First-principles data

Within r2SCAN meta-GGA, AgAu8Ga2 [C2/m] is found to have a silver electric field gradient (Vzz) of -3.56 ×10²¹ V/m², an asymmetry parameter of the electric field gradient at Ag of 0.31, a gallium electric field gradient (Vzz) of -5.74 ×10²¹ V/m², an asymmetry parameter of the electric field gradient at Ga of 0.77, an absolute value of eQV_zz/h at the gallium nucleus of 23.7 MHz and a highest ν_NQR(Ga) of 13.0 MHz.